Computed values

Y3NiRh2In3 (P-62m) by DFT-r2SCAN -> mean Bader atomic volume of yttrium 15.5 Å3, mean Bader atomic volume of nickel 17.7 Å3, mean Bader atomic volume of rhodium 26.3 Å3, mean Bader atomic volume of indium 22.9 Å3
Na2Pb2O3 (C2/m) by r2SCAN+rVV10 -> single-layer ionization energy (IE) 5.10 eV, monolayer electron affinity 1.99 eV, vertical distance between the top and bottom atoms of a layer 4.04 Å, center-to-center distance between adjacent layers in the bulk 6.61 Å, minimum interatomic separation between neighbouring layers 3.31 Å
ZrTiPd (I4mm) by DFT-r2SCAN -> bare conduction-electron plasma energy Ep 4.11 eV, lowest unscreened intraband plasma energy over electric-field directions 3.72 eV, lowest volume plasmon energy Ep 11.90 eV, negative of the ratio of the real to the imaginary part of the permittivity at 633 nm 0.25, solar absorptance at zero transmittance 37 %, T_vis of a 10 nm film 16 %
Zr4NiCu (I422) by WC (remark: doubtful: it includes the strain energy of another functional's geometry) -> E_form -0.24 eV/atom
gamma-Zn3(PO4)2 (P21/c), holes by HSE06+SOC -> thermopower S with 1e+18 carriers/cm³ at 900 K 793 μV/K, thermopower S with 1e+19 carriers/cm³ at 900 K 595 μV/K, thermopower S with 1e+20 carriers/cm³ at 900 K 397 μV/K, thermopower S with 1e+21 carriers/cm³ at 900 K 205 μV/K
VGeO4 (I4_1md) by DFT-PBEsol -> net spin moment 0.17 μB per atom
Ca2MgRu2 (Immm) by DFT-r2SCAN -> calculated band gap 0.00 eV
Sr23CuW7ReO48 (P1) by r2SCANh -> average volume per atom 14.7 Å3/atom
TiW2CN2 (Amm2) by DFT-PBEsol -> E_form -0.66 eV/atom
cubic Ba3SnO (111)/cubic CaF2 (111) by r2SCAN+rVV10 -> shortest nearest-neighbour distance across the interface 2.25 Å, interfacial dipole energy -0.43 eV
Mn6GaGe (P4/mmm), +2% biaxial strain in the (100) plane, other dimensions held by HSEsol -> calculated band gap 0.00 eV
Bi3ScO6 (R-3), N on O's site, site 18f at 0.02 0.17 0.88 by r2SCAN with HSE06 band edges (remark: further charges may be stable) -> zero-phonon line for electron capture in charge state 0 2.46 eV, E_rel (e⁻ capture at q = 0) 0.83 eV, mean phonon energy ħω for electron capture at q = 0 52 meV, lower bound to the Huang-Rhys S factor for electron capture at a centre in charge state 0 16.1, classical ΔEb for nonradiative electron capture at charge 0 0.80 eV, emission peak energy for radiative electron capture in charge state 0 1.63 eV
Cd3Zn2Se4Te (Cm) by DFT-HSE06 -> shortest Se–neighbor distance in the first coordination shell 2.480 Å, longest Se–X distance (X = first-shell neighbor) 2.672 Å
Rb3LiPa3S8 (R-3m) by DFT-HSE06 -> calculated smallest direct gap 1.78 eV
CaTmInCl6 (P-31c) by r2SCAN+rVV10 -> basal-plane hole effective mass 1.2 m0, m*h,∥c 0.86 m0
rambergite (manganese sulfide), (10-10) surface plane, MnS-terminated, with MnS beneath, from the bulk band edges by DFT-r2SCAN -> E_vac − E_CBM 3.59 eV
LiMgInTeO6 (Pna2_1) by r2SCAN+rVV10 -> crystal density 5.39 g cm⁻³, decomposition energy (negative if stable) 57 meV per atom, cohesive energy (E_coh) 4.50 eV/atom
ZrBr2 (zirconium dibromide) (P-1) by r2SCAN+rVV10 -> G 20.0 GPa, elastic modulus (E) 48.2 GPa, Poisson ratio 0.20, crystal density 5.04 g cm⁻³, bulk modulus B 26.5 GPa, universal anisotropy 0.29 [measured: ZrBr2 (phase not stated): density = 5 g/cm³]
SnSi(PO4)2 (C2/m) by DFT-r2SCAN -> C44 54.9 GPa, C55 45.9 GPa, C66 75.9 GPa, C15 -23.9 GPa, C25 -21.7 GPa, C35 -19.3 GPa
glaserite-type K3LuV2O8 by DFT-HSE06 -> clamped-ion dielectric permittivity ε(∞) 3.08, n 1.75, optical anisotropy Δn 0.005, below-bandgap Fresnel reflectance 0.075, electronic polarisability 21.8 Å³ per formula unit
W3MoTe2Se6 (P-6m2) by r2SCAN+rVV10 shifted to the HSE06 gap -> n∞ 3.64, clamped-ion dielectric permittivity ε(∞) 13.2, real part of the complex refractive index at 589 nm 4.19, Δn (long-wavelength limit) 0.751, birefringence at 589 nm 0.988, direct optical absorption onset E_onset at 1 μm⁻¹ 1.49 eV
BiInTe (Pnma), temperature: 300 K by r2SCAN+rVV10 -> median MFP of heat-carrying phonons 50 nm, median vg of heat-carrying phonons 1.2 km/s, median phonon scattering time for heat-carrying modes 38 ps
In3GaP3As (Cm) by DFT-r2SCAN -> average volume per atom 24.9 Å3/atom
C12H10CdN2O4 (I4_122) by r2SCAN+rVV10 shifted to the HSE06 gap -> n∞ 1.73, clamped-ion dielectric permittivity ε(∞) 2.99, real part of the complex refractive index at 589 nm 1.77, Δn (long-wavelength limit) 0.250, birefringence at 589 nm 0.277, V-number 27
SrPt2InSn (P21/m) by DFT-r2SCAN -> average volume per atom 23.3 Å3/atom
Mg3Pt2Ga4 (C2/m) by DFT-r2SCAN -> C11 158 GPa, C12 59.8 GPa, C13 80.1 GPa, C22 178 GPa, C23 82.4 GPa, C33 130 GPa
Bi6Cr2O15 (Ccc2) by DFT-r2SCAN -> distance to the convex hull 0.0 meV per atom, cohesive energy (E_coh) 4.31 eV/atom, crystal density 7.22 g cm⁻³, E_form (SOC) -1.442 eV/atom
Ca2BiF (P2_1/c), C substitutional on Bi (C_Bi) by r2SCAN+rVV10 with HSE06 band edges (remark: further charges may be stable) -> unpaired electron number in the q = 0 state 1, unpaired electron number in the q = -1 state 0.00
RbFe2Te3 (Cmcm) by r2SCAN+rVV10 -> electric field gradient (EFG) Vzz at rubidium nuclei 0.82 ×10²¹ V/m², asymmetry parameter of the electric field gradient at Rb 0.46, absolute value of eQV_zz/h at the rubidium nucleus 2.66 MHz, highest ν_NQR(Rb) 1.38 MHz, electric field gradient (EFG) Vzz at iron nuclei 3.92 ×10²¹ V/m², asymmetry parameter of the electric field gradient at Fe 0.43
RbTlNiCl6 (P312) by r2SCAN+U+rVV10 -> local magnetic moment on Ni 1.69 μ_B, local magnetic moment on Cl 0.04 μ_B
C6H11NO3S (C2) by r2SCAN+rVV10 shifted to the HSE06 gap -> n∞ 1.62, clamped-ion dielectric permittivity ε(∞) 2.62, real part of the complex refractive index at 589 nm 1.63, Δn (long-wavelength limit) 0.088, birefringence at 589 nm 0.094, V-number 54
Lu4N2S3 (C2/m) by DFT-HSE06 -> calculated band gap 2.39 eV